Simulation summary

DFT-r2SCAN run on cubic Sc6Os7Al16 (Fm-3m, cubic) finished: E_above_hull = 3 meV per atom, cohesive energy Ec = 5.43 eV/atom, DOS at EF = 0.44 per eV per atom, bare electronic specific heat coefficient γ = 30.2 mJ/(mol K²), ρ_calc = 7.18 g/cc, E_form (SOC) = -0.652 eV/atom
PBEsol+DMFT run on orthorhombic HfZrCoNi(110) slab (Amm2, orthorhombic), 3.8 Å thin film finished: Sommerfeld coefficient γ = 8.768 mJ/(mol K²)
DFT-r2SCAN run on hexagonal LaAl3Si2 (P6/mmm, hexagonal) finished: E_above_hull = 122 meV per atom, cohesive energy Ec = 4.27 eV/atom, DOS at EF = 0.47 per eV per atom, bare electronic specific heat coefficient γ = 6.72 mJ/(mol K²), ρ_calc = 4.06 g/cc
DFT-r2SCAN run on CuFe2Rh3S8 (R3m) finished: isochoric molar heat capacity at 50 K = 53 J/(mol K), isochoric molar heat capacity at 100 K = 154 J/(mol K), isochoric molar heat capacity at 200 K = 269 J/(mol K), isochoric molar heat capacity at 298 K = 308 J/(mol K), isochoric molar heat capacity at 600 K = 339 J/(mol K), isochoric molar heat capacity at 1000 K = 346 J/(mol K)